{"compound": "orthorhombic MoAsP", "space_group": "Pca2₁, no. 29", "method": "PET-MAD-S 1.6 (machine-learned potential)", "cell volume V [Å³]": 387.5, "number of atoms in the cell": 24, "volume per atom [Å³]": 16.14}
{"compound": "rhombohedral MgIn₂TiB₄O₁₂", "space_group": "R-3, no. 148", "method": "HSE", "unit-cell volume (hexagonal axes) [Å³]": 589.8, "number of atoms in the cell": 60}